| Compound | Space group | Functional | Remark | Magnetic moment per formula unit [μB] |
|---|---|---|---|---|
| Ni3Th7As14 | Imm2 | r²SCAN | - | 0.00 |
| PtNi3 | P63/mmc | PBEsol | - | 2.37 |
| Ta2HfCoO8 | P2 | PBE+U | another spin order may be lower | 3.0 |
| CoCs2O2 | I4/mmm | PBEsol | other calculations of this phase find no net moment | 2.99 |
| PdIrCo2 | P21/m | PBEsol | another spin order may be lower | 4.05 |
| HfSr2O4 | P42/ncm | r²SCAN | - | 0.00 |
| NbRuSr2O6 | I4/m | PBE | - | 1.00 |
| Mg4AuTi5O16 | P1 | r²SCAN | - | 0.00 |
| CoNiS2 | P-4m2 | LDA | not the ground state | 0.65 |
| MnMo3S8 | R-3m | HSE06 | another spin order may be lower | 1.78 |
| VTe3 | Cmcm | r²SCAN+rVV10 | - | 0.00 |
| AgEuO2 | R-3m | PBE | another spin order may be lower | 6.00 |
| ScPt | Pnma | r²SCAN | - | 0.00 |
| SnLiF3 | R3m | rev-vdW-DF2 | - | 0.00 |
| Sn3PbIr2Ge2 | P21 | r²SCAN | - | 0.00 |
| Ag7Ni2Cl11 | C2/m | r²SCAN+U | the magnetic order is undecided | 4.0 |
| MoSc2 | P4/nmm | r²SCAN | - | 0.62 |
| MoGa3Zn2O8 | P2221 | r²SCAN | - | 0.00 |
| Ag2BeO2 | Ibam | r²SCAN | - | 0.00 |
| Cs2IrF6 (cesium hexafluoroiridate(IV)) | P-3m1 | r²SCAN | the magnetic order is undecided | 0.00 |
| Sn2VSe4Te2 | C2/m | HSE06 | not the ground state | 1.96 |
| Co2Ti9P4 | P4/mbm | PBE | - | 0.00 |
| Au2EuSrP2 | Imm2 | PBEsol+U+SOC | another spin order may be lower | 7.01 |
| N3H12Ti4O6F7 | C2 | r²SCAN+rVV10 | - | 0.00 |